Experimentally, Pd2Si (P-62m) has a Sommerfeld coefficient of 1.659 mJ/(mol K²) (low-temperature specific heat). We ran PBEsol+DMFT on Pd2Si (R-3m) and found that its Sommerfeld coefficient is 1.518 mJ/(mol K²).

When CoNi2Si3P6 (C2) is calculated with PBEsol+DMFT, the Sommerfeld coefficient is 19.44 mJ/(mol K²).

We ran r2SCAN on monoclinic Lu₂O₂(O₂) (C2/m) and found that its isochoric heat capacity CV at T = 50 K is 19.2 J/(mol K), its isochoric heat capacity CV at T = 100 K is 48.6 J/(mol K), its isochoric heat capacity CV at T = 200 K is 94.2 J/(mol K), its isochoric heat capacity CV at T = 298 K is 117.0 J/(mol K), its isochoric heat capacity CV at T = 600 K is 139.2 J/(mol K) and its isochoric heat capacity CV at T = 1000 K is 145.8 J/(mol K).

We ran r2SCAN on V2IrPd (P4/mmm) and found that its E above hull is 77 meV per atom, its cohesion energy is 5.55 eV/atom, its DOS(EF) is 0.72 per eV per atom, its unrenormalized Sommerfeld coefficient γ0 is 6.80 mJ/(mol K²), its ρ_calc is 11.91 g/cm³ and its formation energy E_f calculated with spin–orbit coupling (SOC) is -0.407 eV/atom.

When tetragonal Ga₂Te₅ (I4/m) is calculated with r2SCAN, the lowest zone-center optical phonon frequency (negative if imaginary) is 64.51 cm⁻¹, the isotropically averaged linear thermal expansion coefficient (TEC) at 300 K is 13.06 10⁻⁶/K, the basal-plane linear expansion coefficient α⊥ at 300 K is 15.52 10⁻⁶/K, the CTE ∥ c at 300 K is 8.146 10⁻⁶/K, the heat-capacity-weighted average of the mode Grüneisen parameters at 300 K is 0.573 and the Cp at 300 K is 170.31 J/(mol K).

When CrCo2Ni6 (Fmmm) is calculated with r2SCAN, the E above hull is 52 meV per atom, the cohesion energy is 4.50 eV/atom, the DOS(EF) is 0.80 per eV per atom, the unrenormalized Sommerfeld coefficient γ0 is 16.92 mJ/(mol K²) and the ρ_calc is 8.93 g/cm³.

When tetragonal HgCo(SCN)₄ (I4̄) is calculated with r2SCAN, the isochoric heat capacity CV at T = 50 K is 88 J/(mol K), the isochoric heat capacity CV at T = 100 K is 153 J/(mol K), the isochoric heat capacity CV at T = 200 K is 224 J/(mol K), the isochoric heat capacity CV at T = 298 K is 259 J/(mol K), the isochoric heat capacity CV at T = 600 K is 302 J/(mol K) and the isochoric heat capacity CV at T = 1000 K is 325 J/(mol K).

When TaV5N3 (Cm) is calculated with PBEsol+DMFT, the Sommerfeld coefficient is 14.355 mJ/(mol K²).